Simulation summary

BeO(11-20) (P6_3mc)/W(100) (Im-3m) stack | r²SCAN+rVV10 (remark: this method missed its lab check) | out-of-plane high-frequency dielectric constant of the film: 2.95
ZrO2(111) (Fm-3m) (distorted by relaxation)/Ir(111) (Fm-3m) stack | r²SCAN+rVV10 (remark: this method missed its lab check) | out-of-plane high-frequency dielectric constant of the film: 5.18